Simulation summary

ZrCuSiAs (P4/nmm), electrons
functional: r²SCAN + SOC
remark: The undoped crystal's own electrons and holes change the coefficient by 10 μV/K or more up to 10²¹ per cm³ at 300 K, up to 10²¹ at 600 K and up to 10²¹ at 900 K, and the second set's often at heavier doping and lower temperature too. Those values hang on the overlap, and on giving electrons and holes the same relaxation time. r2SCAN can close a real gap. HSE06 gives these bands no gap
peak relaxation-time-normalized power factor at 900 K: 6.7 ×10¹⁰ W/(m K² s)

Ba3TiO5 (No. 140), electron transport
functional: r²SCAN + SOC
peak relaxation-time-normalized power factor at 300 K: 14 ×10¹⁰ W/(m K² s)
peak relaxation-time-normalized power factor at 600 K: 29 ×10¹⁰ W/(m K² s)
peak relaxation-time-normalized power factor at 900 K: 35 ×10¹⁰ W/(m K² s)

LaAgTiO4 (No. 129), electron transport
functional: HSE06 + SOC
peak relaxation-time-normalized power factor at 300 K: 3.8 ×10¹⁰ W/(m K² s)
peak relaxation-time-normalized power factor at 600 K: 8.4 ×10¹⁰ W/(m K² s)
peak relaxation-time-normalized power factor at 900 K: 13 ×10¹⁰ W/(m K² s)

Cu2HgGeTe2S2 (No. 42), electron transport
functional: HSE06 + SOC
peak relaxation-time-normalized power factor at 300 K: 2.4 ×10¹⁰ W/(m K² s)
peak relaxation-time-normalized power factor at 600 K: 7.9 ×10¹⁰ W/(m K² s)
peak relaxation-time-normalized power factor at 900 K: 15 ×10¹⁰ W/(m K² s)

Ag2HgSiSe2S2 (No. 42), electron transport
functional: HSE06 + SOC
maximum S²σ/τ at 600 K for abs(S) ≥ 100 μV/K: 4.6 ×10¹⁰ W/(m K² s)
maximum S²σ/τ at 900 K for abs(S) ≥ 100 μV/K: 10 ×10¹⁰ W/(m K² s)

KAlSi3O8 (P-1), electrons
functional: HSE06 + SOC
peak relaxation-time-normalized power factor at 300 K: 3.0 ×10¹⁰ W/(m K² s)
peak relaxation-time-normalized power factor at 600 K: 8.3 ×10¹⁰ W/(m K² s)
peak relaxation-time-normalized power factor at 900 K: 15 ×10¹⁰ W/(m K² s)

MgHgSn2P4 (I-4), electrons
functional: r²SCAN + SOC
peak relaxation-time-normalized power factor at 300 K: 3.8 ×10¹⁰ W/(m K² s)
peak relaxation-time-normalized power factor at 600 K: 14 ×10¹⁰ W/(m K² s)
peak relaxation-time-normalized power factor at 900 K: 30 ×10¹⁰ W/(m K² s)

BaLaCuSeS2 (No. 63), electron transport
functional: HSE06 + SOC
peak relaxation-time-normalized power factor at 300 K: 3.7 ×10¹⁰ W/(m K² s)
peak relaxation-time-normalized power factor at 600 K: 10 ×10¹⁰ W/(m K² s)
peak relaxation-time-normalized power factor at 900 K: 18 ×10¹⁰ W/(m K² s)

α-beryllium iodide (No. 72), hole carriers
functional: HSE06 + SOC
maximum S²σ/τ at 300 K for abs(S) ≥ 100 μV/K: 5.1 ×10¹⁰ W/(m K² s)

RbNbB2O6 (Pmn21), electrons
functional: r²SCAN + SOC
maximum S²σ/τ at 300 K for abs(S) ≥ 100 μV/K: 8.7 ×10¹⁰ W/(m K² s)

CrN2 (P-6m2), holes
functional: r²SCAN + SOC
remark: The undoped crystal's own electrons and holes change the coefficient by 10 μV/K or more up to 10¹⁸ per cm³ at 600 K and up to 10¹⁹ at 900 K, and the second set's often at heavier doping and lower temperature too. Those values hang on the gap, and on giving electrons and holes the same relaxation time. r2SCAN usually makes a gap too narrow. HSE06 gives these bands a gap of 0.47 eV
maximum S²σ/τ at 600 K for abs(S) ≥ 100 μV/K: 19 ×10¹⁰ W/(m K² s)

perovskite SrBiO3, hole carriers
functional: r²SCAN + SOC
remark: The undoped crystal's own electrons and holes change the coefficient by 10 μV/K or more up to 10¹⁸ per cm³ at 600 K and up to 10¹⁹ at 900 K, and the second set's often at heavier doping and lower temperature too. Those values, of which some even have their sign reversed, hang on the gap, and on giving electrons and holes the same relaxation time. r2SCAN usually makes a gap too narrow. HSE06 gives these bands a gap of 1.06 eV
peak relaxation-time-normalized power factor at 300 K: 22 ×10¹⁰ W/(m K² s)
peak relaxation-time-normalized power factor at 600 K: 44 ×10¹⁰ W/(m K² s)
peak relaxation-time-normalized power factor at 900 K: 56 ×10¹⁰ W/(m K² s)